formula & space group & case & theory & μ$_n$ at 900 K from AMSET [cm²/(V s)] & μ$_e$ (AMSET, 900 K, second-best axis) [cm²/(V s)] & POP share of the total electron scattering rate at 900 K (pure crystal) [%] & polar optical phonon scattering rate of electrons in the pure crystal at 900 K [per ps] & AMSET-calculated mobility at 900 K for an electron concentration of 10¹⁹ cm⁻³ [cm²/(V s)] & electrical conductivity at an electron concentration of 10¹⁹ cm⁻³ and 900 K (AMSET) [S/cm] \\
\hline
PbZrO$_4$ & P2/c & temperature: 900, bands: hse06, carriers: electrons, doping: 19 & AMSET without the carriers' screening of phonons (r2SCAN's bands fitted to HSE06's, with spin-orbit coupling) & 5 & 7 & 96 & 458.2 & 5 & 8 \\